[MACE-MPA-0 (machine-learned potential)] Cd₅Zn₃Se₄Te₄ [R3m, No. 160]: cell volume (hexagonal axes, 48 atoms) = 1484 Å³
[r2SCAN] rocksalt indium phosphide: cell volume (Z = 4) = 166.0 Å³, volume per atom = 20.76 Å³
[PET-OMat-S (machine-learned potential)] LaFeGa3 [I4mm] (remark: doubtful: it relaxed to a cell whose proportions differ from the given one's by over 8%): cell volume = 195.9 Å³, number of formula units Z = 2
[r2SCAN] Zr₁₉C₁₆As₄ [R3̄m, No. 166]: cell volume (hexagonal axes) = 1666 Å³, number of formula units Z = 3, volume per atom = 14.24 Å³
[MACE-MPA-0 (machine-learned potential)] HfTiN2 [Pmmn]: cell volume = 84.80 Å³, number of atoms in the cell = 8
[PBEsol] Mg₃CdO₂S₂ [C2, No. 5]: cell volume = 274.2 Å³, number of formula units Z = 2
[r2SCAN+U] bismuth chromium osmium oxide (BiCrOsO₆) [P3̄1c, No. 163]: cell volume (Z = 2) = 224.1 Å³, volume per atom = 12.45 Å³
[r2SCAN] SrCa₂TeO₆ [R3̄, No. 148]: cell volume (hexagonal axes, 30 atoms) = 428.7 Å³
[r2SCAN] intermetallic Mg₃Rh₂Sn₂ [R3̄m, No. 166]: cell volume (hexagonal axes) = 388.3 Å³, number of formula units Z = 3, volume per atom = 18.49 Å³
[PBEsol] intermetallic V₂WFe [Fm3̄m, No. 225]: cell volume = 204.4 Å³, number of formula units Z = 4
[LDA] PbCd5Te6 [R3]: cell volume (hexagonal axes) = 1266 Å³, number of formula units Z = 3
[optB88-vdW] TiCu3 [Pm-3m]: cell volume (4 atoms) = 53.90 Å³
[vdW-DF3-opt2] scandium nickel phosphide (ScNi₂P₂) [P3̄m1, No. 164]: cell volume = 71.36 Å³, number of formula units Z = 1
[EAM (force field)] intermetallic NiCuAl₂ [Cmmm, No. 65]: cell volume (24 atoms) = 395.9 Å³, volume per atom = 16.50 Å³
[r2SCAN] rubidium niobium oxide (RbNb₅O₁₃) [Pbcm, No. 57]: cell volume = 1047 Å³, number of atoms in the cell = 76, volume per atom = 13.77 Å³
[HSE06] intermetallic Mg₂AgPd₃Zn₂ [Fmmm, No. 69] (remark: doubtful: it relaxed to a cell whose proportions differ from the given one's by over 8%): cell volume = 492.2 Å³, number of atoms in the cell = 32
[PBE+U] sinoite (disilicon dinitride oxide): cell volume = 243.7 Å³, number of formula units Z = 4, volume per atom = 12.19 Å³
[r2SCAN-L] intermetallic CaZn₂In [Fm3̄m, No. 225]: cell volume (16 atoms) = 328.8 Å³
[MACE-MPA-0 (machine-learned potential)] intermetallic PtAl₃ [Pnma, No. 62]: cell volume = 263.6 Å³, number of formula units Z = 4, volume per atom = 16.47 Å³
[EAM (force field)] TiMo6 [Fmmm]: cell volume (Z = 4) = 444.0 Å³, volume per atom = 15.86 Å³
[PET-OMAD-S (machine-learned potential)] calcium antimonide (CaSb) [R3m, No. 160]: cell volume (hexagonal axes, Z = 6) = 381.1 Å³
[PBEsol] Sr2Ni2In5Sn [C2]: cell volume (Z = 2) = 474.9 Å³, volume per atom = 23.74 Å³
[PBEsol] TlAlBi2 [P4/mmm]: cell volume (Z = 1) = 109.1 Å³
[r2SCAN+rVV10] SiTeSe [P2₁/c, No. 14]: cell volume (48 atoms) = 1579 Å³
[r2SCAN] ScTiGe [P4/nmm]: cell volume (Z = 2) = 111.5 Å³
[revPBE] intermetallic WNb [Cmmm, No. 65]: cell volume = 68.74 Å³, number of atoms in the cell = 4, volume per atom = 17.18 Å³
[HSE06+D3] intermetallic YNiAl₂ [Cmcm, No. 63]: cell volume = 269.3 Å³, number of atoms in the cell = 16
[PBEsol] magnesium zinc tin oxide (MgZnSn₂O₆) [R3, No. 146]: cell volume (hexagonal axes) = 342.1 Å³, number of formula units Z = 3
[r2SCAN] rhodium dioxide [P4₂/mnm, No. 136]: cell volume (Z = 2) = 62.40 Å³
[r2SCAN] MgB2C2 [Pbcn]: cell volume (Z = 4) = 188.8 Å³, volume per atom = 9.440 Å³
[PET-OMat-S (machine-learned potential)] Ga₂AlP₂As [P3̄m1, No. 164]: cell volume (Z = 1) = 106.2 Å³
[PBEsol] intermetallic InGa₂ [I4/mmm, No. 139]: cell volume = 122.3 Å³, number of atoms in the cell = 6